{"compound": "ZrNiPt2 intermetallic", "space_group": "No. 123", "method": "r2SCAN", "mean atomic volume [A^3/atom]": 15.2}
{"compound": "calcium lanthanum silver telluride CaLaAgTe3", "space_group": "No. 11", "system": "N-on-Te substitution, on the 2e position, fractional coordinates 0.58, 0.25, 0.34", "method": "HSE06", "(+/-) defect level above the top of the valence band [eV]": 0.24, "(+/-) defect level below the bottom of the conduction band [eV]": 1.01}
{"compound": "CaNiIn2 intermetallic", "space_group": "No. 63", "method": "r2SCAN", "mean force-constant self-term for Ca [N/m]": 61, "mean force-constant self-term for Ni [N/m]": 80, "mean force-constant self-term for In [N/m]": 89}
{"compound": "Bi8Ti4O21", "space_group": "C2", "method": "r2SCAN", "conduction-band density-of-states effective mass [mₑ]": 4.3, "effective conduction band density of states (300 K) [per cm³]": 2.3e+20, "energy distance from the lowest conduction band to the next [eV]": 0.00, "hole effective mass [mₑ]": 5.2, "hole DOS effective mass [mₑ]": 7.0, "300 K effective density of valence-band states NV [per cm³]": 4.7e+20}
{"compound": "magnesium hafnium nitride Mg2Hf3N5", "space_group": "No. 166", "method": "r2SCAN", "theoretical bandgap energy [eV]": 0.00}
{"compound": "wurtzite AlN", "space_group": "No. 186", "system": "interstitial Co atom, growth conditions most conducive to defect formation", "method": "r2SCAN with HSE06 band edges", "remark": "further charges may be stable", "defect formation energy at the valence band maximum (q = +3) [eV]": 0.09, "defect formation energy at the valence band maximum (q = +2) [eV]": 0.85, "defect formation energy at the valence band maximum (q = +1) [eV]": 2.27, "defect formation energy at the valence band maximum (q = 0) [eV]": 6.43, "defect formation energy at the valence band maximum (q = -1) [eV]": 11.09, "defect formation energy at the valence band maximum (q = -2) [eV]": 17.17}
{"compound": "strontium niobium oxide Sr4Nb2O9", "space_group": "No. 176", "method": "G0W0@r2SCAN (with r2SCAN's spin-orbit coupling added)", "smallest direct bandgap in single-shot GW (G₀W₀) with spin–orbit effects [eV]": 6.39, "theoretical difference between the direct and fundamental band gaps (G0W0+SOC) [eV]": 0.09}
{"compound": "Ag2CuCl2F", "space_group": "No. 36", "method": "HSE06", "theoretical bandgap energy [eV]": 2.00}
{"compound": "1L WS2 contacted by ZrSiS", "method": "r2SCAN+rVV10", "ideal work of separation (unrelaxed) [J m-2]": 0.293, "interfacial spacing [angstrom]": 3.32, "WF of the contact [eV]": 4.84, "vacuum-level shift ΔE_vac upon sheet adsorption [eV]": 0.0597}
{"compound": "Sc2Zn2In intermetallic", "space_group": "No. 127", "method": "r2SCAN", "principal component of the electric field gradient at the scandium site [×10²¹ V/m²]": -3.25, "asymmetry parameter η of the Sc EFG tensor": 0.36, "absolute value of eQV_zz/h at the scandium nucleus [MHz]": 17.3, "highest ν_NQR(Sc) [MHz]": 3.66, "principal component of the electric field gradient at the zinc site [×10²¹ V/m²]": 3.33, "asymmetry parameter η of the Zn EFG tensor": 0.16}
{"compound": "rutile-type ZrO2", "method": "LDA", "remark": "doubtful: it includes the strain energy of another functional's geometry", "structural energy difference relative to the Pbcn form [meV atom⁻¹]": 27.21}
{"compound": "zirconium titanium nitride Zr3TiN4", "space_group": "No. 166", "method": "r2SCAN", "E_f [eV per atom]": -1.91}